DFT-HSE06 gives AgCuFeF6 (C2/c) a calculated least direct gap of 3.13 eV.